AgPdF3 (R-3c) by DFT (r2SCAN) → unit cell volume (hexagonal axes) 416.7 Å³, number of atoms in the cell 30
AcOBr (P4/nmm) by r2SCAN+D4 → unit cell volume (Z = 2) 137.7 Å³
Hf2AgCu (P4mm, tetragonal) by MS-PBEl → unit cell volume 71.36 Å³, number of formula units Z 1
SiO2 (Ima2, orthorhombic) by DFT (PBEsol) → unit cell volume 437.0 Å³, number of formula units Z 8
Cs2SrPbCl6 (Fm-3m, cubic) by DFT (LDA) → unit cell volume (40 atoms) 1346 Å³, volume per atom 33.65 Å³
MgZn4O5 (I4/mmm, tetragonal) by hybrid DFT (HSE06) → unit cell volume 194.7 Å³, number of formula units Z 2
ZrN (P6_3/mmc, hexagonal) by SevenNet-0 (machine-learned potential) → unit cell volume (4 atoms) 50.73 Å³, volume per atom 12.68 Å³
BaSrZr2O6 (Cmmm) by SevenNet-l3i5 (machine-learned potential) → unit cell volume (20 atoms) 299.5 Å³
double perovskite Ba2LuRuO6 by DFT (r2SCAN) → unit cell volume 568.0 Å³, number of formula units Z 4
CaMn(CO3)2 (R-3, rhombohedral) by r2SCAN+U → unit cell volume (hexagonal axes) 337.5 Å³, number of atoms in the cell 30, volume per atom 11.25 Å³
Y4GeS3 (Pm-3m) by DFT (r2SCAN) → unit cell volume 178.1 Å³, number of formula units Z 1, volume per atom 22.26 Å³
Na3PuBr6 (R3, rhombohedral) by r2SCAN+rVV10 → unit cell volume (hexagonal axes) 923.1 Å³, number of formula units Z 3, volume per atom 30.77 Å³
CoNi2Cu2 (P4/nmm, tetragonal) by DFT (r2SCAN) → unit cell volume 108.9 Å³, number of formula units Z 2
Ba2MnNiO6 (P4/mmm, tetragonal) by PET-OMat-S (machine-learned potential) → unit cell volume 131.8 Å³, number of atoms in the cell 10
half-Heusler LiAlSn by MS2 → unit cell volume (Z = 4) 261.6 Å³
Sr2BiNbO6 (P4/mmm, tetragonal) by SevenNet-l3i5 (machine-learned potential) → unit cell volume (Z = 1) 156.2 Å³, volume per atom 15.62 Å³
Nb2Ni4Al3Ge3 (I4/mmm, tetragonal) by HISS → unit cell volume 316.0 Å³, number of formula units Z 2
Rb2KYF6 (Fm-3m, cubic) by DFT (PBEsol) → unit cell volume (40 atoms) 804.1 Å³
GaBSF4 (F-43m, cubic) by SevenNet-0 (machine-learned potential) → unit cell volume 376.5 Å³, number of atoms in the cell 28
W7N8 (P63/mmc) by DFT (r2SCAN) → unit cell volume 313.5 Å³, number of atoms in the cell 30
CaAg3Au (I4mm, tetragonal) by DFT (r2SCAN) → unit cell volume (Z = 2) 214.8 Å³
K2SrMgBi2 (Pmc21) by r2SCAN+rVV10 → unit cell volume (Z = 2) 420.5 Å³
In2AuCoSb2 (R-3m, rhombohedral) by DFT (r2SCAN) → unit cell volume (hexagonal axes, 18 atoms) 402.3 Å³, volume per atom 22.35 Å³
Pd3Ag (Pm-3m) by EAM (force field) → unit cell volume 60.68 Å³, number of formula units Z 1
Ti2Nb4Ni9 (Cm) by HSE12 → unit cell volume (Z = 2) 390.5 Å³
Rb2AuBi (Cmcm, orthorhombic) by DFT (r2SCAN) → unit cell volume (16 atoms) 637.3 Å³, volume per atom 39.83 Å³
Zr3Ga2 (P4/mbm, tetragonal) by DFT (PBEsol) → unit cell volume (10 atoms) 193.8 Å³
Tl2PbZrS4 (C2/c, monoclinic) by DFT (PBE) → unit cell volume (Z = 4) 846.4 Å³, volume per atom 26.45 Å³
LiBaUTe3 (Cmcm, orthorhombic) by r2SCAN+rVV10 → unit cell volume 801.8 Å³, number of atoms in the cell 24, volume per atom 33.41 Å³
LaNi3Pt2 (Cmmm, orthorhombic) by DFT (r2SCAN) → unit cell volume 190.2 Å³, number of atoms in the cell 12
Si5GeSn4 (I-4m2, tetragonal) by GFN1-xTB (tight binding) → unit cell volume 527.7 Å³, number of formula units Z 2
Cs2CdSnTeSe3 (P21) by DFT (PBEsol) → unit cell volume 540.8 Å³, number of formula units Z 2